Computed values

demicheleite-(Br) (BiSBr), +1.2% biaxial strain in the (010) plane; rev-vdW-DF2 (remark: doubtful); hole mass (harmonic mean over directions) 1.029 m_e
Sr₂ZnO₃ [Immm]; DFT-r2SCAN; hole mass (harmonic mean over directions) 1.708 m_e
GaAl₅As₅Sb [P3m1]; DFT-r2SCAN; hole mass (harmonic mean over directions) 0.287 m_e
AuAlGeSe₄ [I4̄], on the lattice of AuAlSiSe4; DFT-HSE06 (remark: doubtful); hole mass (harmonic mean over directions) 0.320 m_e
Cd₂PbO₄ [C2/m]; MVS; hole mass (harmonic mean over directions) 1.433 m_e
CdPb₃SeTe₃ [R3m]; DFT-PBEsol; hole mass (harmonic mean over directions) 0.221 m_e
ZnGeTe₂ [R3m]; r2SCAN+rVV10; hole mass (harmonic mean over directions) 0.570 m_e
Al4P3As [P-4m2]; DFT-PBEsol; hole mass (harmonic mean over directions) 0.329 m_e; shear modulus (Hill average) 43.85 GPa; Young's modulus (Hill average) 111.9 GPa; elastic constant C11 150.5 GPa; elastic constant C12 35.94 GPa
ordered ZnS₀.₂₅Te₀.₇₅ [P3m1]; DFT-r2SCAN; hole mass (harmonic mean over directions) 0.289 m_e
Cu₂ZnSnO₄ [C2/m]; DFT-r2SCAN (remark: doubtful); hole mass (harmonic mean over directions) 2.753 m_e
CaTlSbBr₂Cl₄ [C2]; DFT-r2SCAN; hole mass (harmonic mean over directions) 1.725 m_e; highest zone-centre vibration of the computed cell 239.7 cm⁻¹; energy of mixing from CaTlSbCl6 and CaTlSbBr6 in the P312 structure -0.987 meV/atom
C6H8N8O8 [C2/m], at 3 GPa; DFT (LDA); hole mass (harmonic mean over directions) 1.137 m_e
CsAgSi2 [P42/mmc]; DFT-PBEsol; hole mass (harmonic mean over directions) 0.543 m_e; highest zone-centre vibration of the computed cell 698.0 cm⁻¹
CuAgHgGeS₃Te [P1]; DFT-HSE06 (remark: doubtful); hole mass (harmonic mean over directions) 0.705 m_e
AgCd₂AlS₄ [Ama2]; DFT-PBEsol; hole mass (harmonic mean over directions) 0.388 m_e; energy relative to the I-42m order 57.11 meV/atom
Sn2MgO3 [Pmn21], -1% biaxial strain in the (001) plane; DFT-PBEsol; hole mass (harmonic mean over directions) 0.418 m_e; median energy of the optical transitions 3.323 eV; energy relative to the unstrained cell 0.857 meV/atom; mean in-plane stress, positive in tension -0.638 GPa
Cd₃Mg₃S₂Se₄ [P3m1], -3% uniaxial strain along [11-20]; DFT-PBEsol; hole mass (harmonic mean over directions) 0.428 m_e; energy relative to the unstrained cell 3.496 meV/atom; uniaxial stress, positive in tension -1.392 GPa
Ga₄AlInN₆ [R3]; DFT-r2SCAN; hole mass (harmonic mean over directions) 0.465 m_e; shear modulus (Hill average) 103.5 GPa; Young's modulus (Hill average) 262.2 GPa; elastic constant C11 340.3 GPa; elastic constant C12 130.4 GPa
Lu2CCl2 [R-3m], sheet, 2 layers; rev-vdW-DF2; hole mass (harmonic mean over directions) 0.744 m_e
CuC2N3 [Cmcm]; PBEsol+D3(BJ) (remark: doubtful); hole mass (harmonic mean over directions) 1.075 m_e
Y₂Ge₂O₇ [C2/c]; DFT-PBEsol (remark: doubtful); hole mass (harmonic mean over directions) 2.162 m_e
ordered GeS₀.₂₅Se₀.₇₅ [Pm], -2% uniaxial strain along [010]; r2SCAN+rVV10; hole mass (harmonic mean over directions) 0.987 m_e; energy relative to the unstrained cell 1.788 meV/atom; uniaxial stress, positive in tension -1.248 GPa
LaY2F3At6 [Cm]; rVV10; hole mass (harmonic mean over directions) 0.454 m_e; shear modulus (Hill average) 13.62 GPa; Young's modulus (Hill average) 35.57 GPa; highest zone-centre vibration of the computed cell 263.0 cm⁻¹; energy of mixing from LaFAt2 and YFAt2 in the R3m structure 4.429 meV/atom; Poisson's ratio (Hill average) 0.305
NaRhS2 [R-3m]; DFT-r2SCAN; hole mass (harmonic mean over directions) 1.389 m_e
Cs₂PbF₂Cl₄ [I4/mmm]; SCAN (remark: doubtful); hole mass (harmonic mean over directions) 1.604 m_e
Cu₃ScAl₂SiSe₈ [P4̄]; DFT-r2SCAN (remark: doubtful); hole mass (harmonic mean over directions) 1.142 m_e
ilmenite-type ZnGeO₃, +3% shear strain between [1-100] and [0001]; DFT-PBEsol (remark: doubtful); hole mass (harmonic mean over directions) 2.240 m_e
Cu2HgZrS2Te2 [C2]; DFT-PBEsol (remark: doubtful: the gap is so narrow that the bands may be inverted); hole mass (harmonic mean over directions) 0.519 m_e
Ca₂SiS₄ [P2₁/m]; DFT-PBEsol; hole mass (harmonic mean over directions) 0.684 m_e
Mg₂Zn₄Se₅Te [P3m1]; MGGAC; hole mass (harmonic mean over directions) 0.401 m_e
Mg3TeSe2 [Immm]; DFT (LDA); hole mass (harmonic mean over directions) 0.459 m_e; median energy of the optical transitions 4.817 eV
chalcopyrite MgSiP₂, +0.5% uniaxial strain along [100]; DFT-r2SCAN; hole mass (harmonic mean over directions) 0.368 m_e; median energy of the optical transitions 5.009 eV; energy relative to the unstrained cell 0.130 meV/atom; uniaxial stress, positive in tension 0.407 GPa